Calculated properties

Ti3Ni13 in P4/mmm, gap: HSE06, wavelength: 193, period: 100, width: 30, height: 150 / PBEsol, with independent particles / film n at 193 nm 0.90 / film k at 193 nm 1.94